Computed values

[r2SCAN+rVV10] Ba(C2H2O4)(C2O4)·2H2O [#15]: average electron effective mass = 12.00 m_e